* In2S3 (Cmc21): r2SCAN meta-GGA Kurtz–Perry effective second-harmonic generation coefficient d_KP 5.00 pm/V, d_max for E(2ω) ∥ E(ω) 7.84 pm/V, Miller's delta 0.035 pm/V
* rhombohedral ordered Cd0.5Zn0.5Se (R3m): r2SCAN meta-GGA Kurtz–Perry effective second-harmonic generation coefficient d_KP 22.7 pm/V, d_max for E(2ω) ∥ E(ω) 42.3 pm/V, Miller's delta 0.133 pm/V
* tetragonal Cu2MgSiSe4 (I-42m): r2SCAN meta-GGA Kurtz–Perry effective second-harmonic generation coefficient d_KP 13.8 pm/V, d_max for E(2ω) ∥ E(ω) 18.9 pm/V, Miller's delta 0.058 pm/V
* cubic VCoGe (F-43m): r2SCAN meta-GGA Kurtz–Perry effective second-harmonic generation coefficient d_KP 120 pm/V, d_max for E(2ω) ∥ E(ω) 164 pm/V, refractive index 4.994, Miller's delta 0.009 pm/V
* monoclinic In2S5 (Cc): r2SCAN meta-GGA Kurtz–Perry effective second-harmonic generation coefficient d_KP 9.87 pm/V, d_max for E(2ω) ∥ E(ω) 14.8 pm/V, Miller's delta 0.057 pm/V
* BaAu2GeSe2S2 (C2): r2SCAN meta-GGA Kurtz–Perry effective second-harmonic generation coefficient d_KP 17.4 pm/V, d_max for E(2ω) ∥ E(ω) 28.1 pm/V, Miller's delta 0.089 pm/V
* triclinic CeHf7O16 (P1): r2SCAN meta-GGA Kurtz–Perry effective second-harmonic generation coefficient d_KP 4.98 pm/V, d_max for E(2ω) ∥ E(ω) 8.24 pm/V, Miller's delta 0.076 pm/V
* tetragonal MgHgSn2P4 (I-4): r2SCAN meta-GGA Kurtz–Perry effective second-harmonic generation coefficient d_KP 91.5 pm/V, d_max for E(2ω) ∥ E(ω) 125 pm/V, Miller's delta 0.107 pm/V
* orthorhombic LiP5 (Pna21): r2SCAN meta-GGA Kurtz–Perry effective second-harmonic generation coefficient d_KP 5.24 pm/V, d_max for E(2ω) ∥ E(ω) 11.8 pm/V, Miller's delta 0.009 pm/V
* orthorhombic Rb2Li5B7O14 (Ama2): r2SCAN meta-GGA Kurtz–Perry effective second-harmonic generation coefficient d_KP 0.41 pm/V, d_max for E(2ω) ∥ E(ω) 0.58 pm/V, Miller's delta 0.134 pm/V
* rhombohedral ZrP2Se6 (R3): r2SCAN meta-GGA Kurtz–Perry effective second-harmonic generation coefficient d_KP 4.29 pm/V, d_max for E(2ω) ∥ E(ω) 6.34 pm/V, Miller's delta 0.016 pm/V
* monoclinic CuH10C10P2O2I (C2): r2SCAN meta-GGA Kurtz–Perry effective second-harmonic generation coefficient d_KP 3.66 pm/V, d_max for E(2ω) ∥ E(ω) 6.00 pm/V, Miller's delta 0.228 pm/V
* cubic Sr3GeO5 (P-43m): r2SCAN meta-GGA Kurtz–Perry effective second-harmonic generation coefficient d_KP 3.02 pm/V, d_max for E(2ω) ∥ E(ω) 4.13 pm/V, refractive index 1.792, Miller's delta 0.279 pm/V
* tetragonal AgGaGeO4 (I-4): r2SCAN meta-GGA Kurtz–Perry effective second-harmonic generation coefficient d_KP 1.59 pm/V, d_max for E(2ω) ∥ E(ω) 2.17 pm/V, Miller's delta 0.122 pm/V
* Aurivillius-phase Bi2W2O9 (Pbcn): r2SCAN meta-GGA Kurtz–Perry effective second-harmonic generation coefficient d_KP 0.00 pm/V, d_max for E(2ω) ∥ E(ω) 0.00 pm/V
* monoclinic ordered Mg0.5Zn0.5S (Cm): r2SCAN meta-GGA Kurtz–Perry effective second-harmonic generation coefficient d_KP 3.82 pm/V, d_max for E(2ω) ∥ E(ω) 5.42 pm/V, Miller's delta 0.088 pm/V
* Ag2MgGeO4 (I-4): r2SCAN meta-GGA Kurtz–Perry effective second-harmonic generation coefficient d_KP 23.8 pm/V, d_max for E(2ω) ∥ E(ω) 32.5 pm/V, Miller's delta 0.779 pm/V
* orthorhombic Ga2Se3 (Imm2): r2SCAN meta-GGA Kurtz–Perry effective second-harmonic generation coefficient d_KP 37.1 pm/V, d_max for E(2ω) ∥ E(ω) 58.5 pm/V, Miller's delta 0.174 pm/V
* tetragonal ScGeTaO6 (P42nm): r2SCAN meta-GGA Kurtz–Perry effective second-harmonic generation coefficient d_KP 2.64 pm/V, d_max for E(2ω) ∥ E(ω) 4.67 pm/V, Miller's delta 0.056 pm/V
* γ-CaSO4 (P6422): r2SCAN meta-GGA Kurtz–Perry effective second-harmonic generation coefficient d_KP 0.00 pm/V, d_max for E(2ω) ∥ E(ω) 0.00 pm/V
* orthorhombic Ba2MgAsP (Cmc21): r2SCAN meta-GGA Kurtz–Perry effective second-harmonic generation coefficient d_KP 13.2 pm/V, d_max for E(2ω) ∥ E(ω) 28.3 pm/V, Miller's delta 0.042 pm/V
* LaYO3 (C2): r2SCAN meta-GGA Kurtz–Perry effective second-harmonic generation coefficient d_KP 0.42 pm/V, d_max for E(2ω) ∥ E(ω) 0.71 pm/V, Miller's delta 0.017 pm/V
* triclinic Zr2ON2 (P1): r2SCAN meta-GGA Kurtz–Perry effective second-harmonic generation coefficient d_KP 12.2 pm/V, d_max for E(2ω) ∥ E(ω) 18.0 pm/V, Miller's delta 0.055 pm/V
* orthorhombic ordered In0.5Al0.5N (Pmc21): r2SCAN meta-GGA Kurtz–Perry effective second-harmonic generation coefficient d_KP 3.17 pm/V, d_max for E(2ω) ∥ E(ω) 5.33 pm/V, Miller's delta 0.035 pm/V